Computed values

## Pd₂S₃Cl in C2/m
r2SCAN+rVV10 results
conventional cell volume (Z = 4): 474.2 Å³

## kappa-alumina
r2SCAN meta-GGA results
unit cell volume (Z = 8): 359.2 Å³

## NiZn₂ in Pnma
r2SCAN meta-GGA results
unit-cell volume: 147.2 Å³
number of formula units Z: 4
volume per atom: 12.27 Å³

## Sc₃RhC₄ in C2/m
r2SCAN meta-GGA results
cell volume (32 atoms): 370.9 Å³
volume per atom: 11.59 Å³

## Cu₃Ir in I4/mmm
r2SCAN meta-GGA results
unit cell volume (8 atoms): 98.23 Å³

## Eu₂GeP₂ in Ibam
PBE+U results
cell volume V: 514.4 Å³
number of atoms in the cell: 20

## Ba₂SeH₂ in I4/mmm
r2SCAN meta-GGA results
volume of the unit cell: 243.4 Å³
number of formula units Z: 2
volume per atom: 24.34 Å³

## lead bismuth oxyiodide in Imma
HSE06 hybrid DFT results
unit cell volume: 670.2 Å³
number of formula units Z: 4

## K₂TaNbO₆ in Fm3̄m
LAK results
cell volume V: 518.8 Å³
number of formula units Z: 4
volume per atom: 12.97 Å³

## In2O3 in Pbcn
r2SCAN meta-GGA results
unit-cell volume (Z = 4): 246.8 Å³

## BaPb₂S₃ in C2/m
r2SCAN+rVV10 results
volume of the conventional unit cell (Z = 4): 680.4 Å³

## CdCl2-type cadmium bromide
PET-OMat-S+D3(BJ) (machine-learned potential) results
cell volume (hexagonal axes, 9 atoms): 262.8 Å³